Computed values

| formula | space group | functional | direction-averaged hole mass [m_0] |
|---|---|---|---|
| monoclinic SiTeS | Cc, No. 9 | r2SCAN+rVV10, averaged at 300 K | 0.69 |
| orthorhombic In$_{2}$NaCl$_{3}$ | Cmmm, No. 65 | r2SCAN+rVV10, averaged at 300 K | 0.24 |